formula  symmetry  system  method  result
Hg₂(H₄TeO₆)(H₆TeO₆)·2H₂O  P1̄  electrons in the conduction band  HSE06 + spin-orbit coupling  S at carrier concentration 1e+18 cm⁻³ and T = 900 K -698 μV/K; S at carrier concentration 1e+19 cm⁻³ and T = 900 K -500 μV/K; S at carrier concentration 1e+20 cm⁻³ and T = 900 K -302 μV/K; S at carrier concentration 1e+21 cm⁻³ and T = 900 K -108 μV/K
SrMg₅Au₂  Immm  -  r²SCAN  main component V_zz of the EFG tensor at Sr 6.44 ×10²¹ V/m²; quadrupole asymmetry parameter for strontium 0.14; abs(C_Q) for Sr 47.5 MHz; highest ν_NQR(Sr) 7.90 MHz
SrRh₂Ge  Cmcm  -  r²SCAN  (ρλ)_max (worst transport axis) 94.8 ×10⁻¹⁶ Ω m²
SrSbS₃  Pnma  -  r²SCAN  interband part of Im ε(ω) at a photon energy of 3 eV 6.0; interband part of Im ε(ω) at a photon energy of 5 eV 11